Computed values

YRhIn2 in Cmcm | DFT-PBEsol | Voigt–Reuss–Hill shear modulus 31.80 GPa | VRH Young's modulus 86.20 GPa | Voigt-Reuss-Hill Poisson ratio ν_VRH 0.355 | polycrystalline longitudinal sound velocity 4.134 km/s | speed of sound (shear waves, polycrystal) 1.958 km/s | Debye temperature from elastic wave velocities 237.4 K
Ag7Ga3Li2 in I4/mmm, tetragonal | DFT-PBEsol | logarithmic average phonon frequency ω_log 6.9 meV | clean-limit London penetration depth 32 nm | clean-limit coherence length 2497 nm | electron–phonon coupling constant times mean square phonon energy 86 meV²
Na2O6TeTi in R-3, rhombohedral | DFT-PBEsol | formation enthalpy -1.97 eV atom⁻¹
Pu3As2O2 in C2/m | DFT-r2SCAN | density of states at the Fermi energy including spin-orbit interaction 0.93 per eV per atom